Simulation summary

Task: estimate the r2SCAN result for Ni₄Ta₃W₂ [I4/mmm, tetragonal].
Answer: unit cell volume (18 atoms) 254.9 Å³

Task: estimate the PET-OMat-S (machine-learned potential) result for ReSiTa [P-62m, hexagonal].
Answer: conventional cell volume 135.0 Å³ and number of atoms in the cell 9